Computed values

compound; symmetry; method; calculated energy gap [eV]
BaPbLa2Ga2O8; P2/m; DFT-HSE06; 3.61